## Zr₃AgN [Pm3̄m]
r2SCAN results
formation energy relative to the convex hull: 55 meV per atom
E<sub>coh</sub>: 5.78 eV/atom
electronic DOS g(E<sub>F</sub>): 0.51 per eV per atom
γ<sub>bare</sub>: 6.00 mJ/(mol K²)
density: 7.37 g/cm³

## VPd2Cu [P4/mmm]
PBEsol+DMFT results
Sommerfeld coefficient γ: 12.840 mJ/(mol K²)

## KPtUS<sub>3</sub> [No. 63]
r2SCAN results
formation energy relative to the convex hull: 51 meV per atom
E<sub>coh</sub>: 4.86 eV/atom
electronic DOS g(E<sub>F</sub>): 0.43 per eV per atom
γ<sub>bare</sub>: 6.06 mJ/(mol K²)
density: 6.66 g/cm³
SOC-corrected formation energy: -1.384 eV/atom

## Ba<sub>2</sub>NiAlN<sub>3</sub> [No. 14]
PET-OMat, harmonic, at constant volume, on a structure that the potential relaxed and DFT didn't results
harmonic vibrational heat capacity at T = 298 K using a machine-learning force field (MLFF): 142.1 J/(mol K)